DFT results

Ga2Te5 (I4/m); r²SCAN; one-dimensional root-mean-square displacement of gallium at 0 K: 4.6 pm; one-dimensional root-mean-square displacement of gallium at 300 K: 11.4 pm; one-dimensional root-mean-square displacement of tellurium at 0 K: 4.1 pm; one-dimensional root-mean-square displacement of tellurium at 300 K: 11.3 pm
orthorhombic SiP2 (Pnma); r2SCAN+rVV10; calculated density: 2.42 g/cm³; cohesive energy: 4.12 eV per atom